Simulation summary

According to PBE+D3, NaAs (P4/mmm) has a unit cell volume (2 atoms) of 38.96 Å³ and a volume per atom of 19.48 Å³.
According to r²SCAN+rVV10, GeSi11 (C2) has a conventional cell volume of 485.0 Å³ and a number of atoms in the cell of 24.
According to GFN1-xTB (tight binding), SnSi2Ge3 (Cmc21) has a unit cell volume of 585.6 Å³ and a number of formula units Z of 4.
At the optB88-vdW level, YZrSn (P4/nmm) shows a unit cell volume of 158.3 Å³ and a number of atoms in the cell of 6.
According to r2SCAN, Mg3Cd (Pm-3m) has a unit cell volume of 86.41 Å³ and a number of formula units Z of 1.
At the r2SCAN level, NaO (Pm-3m) shows a unit-cell volume of 22.50 Å³ and a number of atoms in the cell of 2.
At the r2SCAN level, NiIn3 (P42/mnm) shows a unit cell volume of 337.4 Å³, a number of formula units Z of 4 and a volume per atom of 21.09 Å³.
At the r2SCAN level, potassium cyanide (Pmmn) shows a cell volume V (6 atoms) of 135.4 Å³.
According to PET-OMat-S (machine-learned potential), Na2PbGeS4 (I-42m) has a cell volume V of 399.3 Å³, a number of formula units Z of 2 and a volume per atom of 24.95 Å³.
At the SevenNet-0 (machine-learned potential) level, Sc2B2O4SeS (Cm) shows a unit cell volume (Z = 2) of 339.6 Å³.
According to WC, ScAlAs2 (P4/mmm) has a unit cell volume of 77.47 Å³, a number of formula units Z of 1 and a volume per atom of 19.37 Å³.
According to r²SCAN+rVV10, Rb2NiO2 (I4/mmm) has a unit cell volume of 219.7 Å³ and a number of formula units Z of 2.
According to r2SCAN, V3AsN (Cmcm) has a conventional cell volume (Z = 4) of 242.6 Å³ and a volume per atom of 12.13 Å³.
According to r2SCAN, LaAgZnIn (F-43m) has a volume of the unit cell of 362.1 Å³ and a number of formula units Z of 4.
At the PET-MAD-S 1.6 (machine-learned potential) level, Ga2B3N3P2 (Cm) shows a cell volume (Z = 2) of 205.8 Å³.
According to MS1, MoNbAl2 (P4/mmm) has a unit cell volume of 63.60 Å³ and a number of formula units Z of 1.
According to r²SCAN+rVV10, CaGeTe2 (P4/mmm) has a unit cell volume (4 atoms) of 117.5 Å³.
According to r2SCAN, Rb3CeF8 (I4/mmm) has a unit-cell volume of 476.4 Å³ and a number of atoms in the cell of 24.
According to r2SCAN, Hf3Zn2 (P4/mmm) has a unit cell volume (10 atoms) of 186.5 Å³.
At the vdW-DF2 level, MgZn2-type HfMn2 shows a unit cell volume (Z = 4) of 178.2 Å³ and a volume per atom of 14.85 Å³.
According to LDA, V2Pb (I4/mmm) has a conventional cell volume of 94.57 Å³ and a number of atoms in the cell of 6.
At the r2SCAN level, BaCaAs2 (P-6m2) shows a volume of the conventional unit cell of 126.4 Å³ and a number of formula units Z of 1.
At the MACE-MPA-0 (machine-learned potential) level, VTaS4 (P21212) shows a volume of the conventional unit cell of 226.3 Å³, a number of formula units Z of 2 and a volume per atom of 18.86 Å³.
According to vdW-DF3-opt2, Ga2SnGeS6 (Fdd2) has a volume of the unit cell of 3778 Å³ and a number of formula units Z of 16.
According to r²SCAN+U, CoRhF6 (P-1) has a unit-cell volume of 97.12 Å³, a number of atoms in the cell of 8 and a volume per atom of 12.14 Å³.
According to r2SCAN, lanthanum aluminium oxide (I4/mcm) has a volume of the conventional unit cell (20 atoms) of 218.0 Å³ and a volume per atom of 10.90 Å³.
According to PBEsol, ordered Hf0.5Ti0.5O2 (Pc) has a cell volume (12 atoms) of 136.7 Å³ and a volume per atom of 11.39 Å³.
According to r2SCAN, In2GaAlN4 (Amm2) has a unit-cell volume (16 atoms) of 209.7 Å³.
According to r2SCAN, Co2Ni2CuRu2 (Pm) (remark: doubtful) has a cell volume of 166.5 Å³ and a number of formula units Z of 2.
According to r2SCAN, W6PtRh (P4/mmm) has a cell volume V of 124.3 Å³ and a number of formula units Z of 1.
According to B3LYP, orthorhombic Sb2Se3 (Pnma) has a unit-cell volume of 702.6 Å³ and a number of atoms in the cell of 20.
According to rev-vdW-DF2, W3ReSe8 (Pmm2) has a unit cell volume (12 atoms) of 251.1 Å³ and a volume per atom of 20.93 Å³.